Calculated properties

BP grown at 700 °C (anion share 0.9) with Ge at a doping level of 10^17.9 cm⁻³ by VASP (PBEsol) → decimal logarithm of the hole number density per cubic centimetre 17.28, log10 of the solid solubility limit in atoms/cm³ 13.49, chemical-potential supersaturation 0.858 eV
ThNb2Si2C (P4/mmm) by linear response in PBEsol → electron-phonon coupling parameter λ_el-ph 0.45